Simulation summary

When cubic Zr3In [Pm-3m] is calculated with a learned potential, quasi-harmonic to first order, on a structure that the potential relaxed and DFT didn't, the thermal expansion along c at 300 K by a learned potential is 8.5 10⁻⁶/K. When tetragonal zinc germanium arsenide [I-42d] is calculated with a learned potential, quasi-harmonic to first order, on a structure that the potential relaxed and DFT didn't, the thermal expansion along c at 300 K by a learned potential is 4.8 10⁻⁶/K. We ran a learned potential, quasi-harmonic to first order, on a structure that the potential relaxed and DFT didn't on tetragonal GdCo4B4 [P42/nmc] and found that its thermal expansion along c at 300 K by a learned potential is 6.5 10⁻⁶/K. We ran a learned potential, quasi-harmonic to first order, on a structure that the potential relaxed and DFT didn't on tetragonal TbNi2P2 [I4/mmm] and found that its thermal expansion along c at 300 K by a learned potential is 9.6 10⁻⁶/K.